DFT results

As3 La6 S2 Sb1 (space group C2/m, #12); r2SCAN+rVV10; g(EF) 0.32 per eV per atom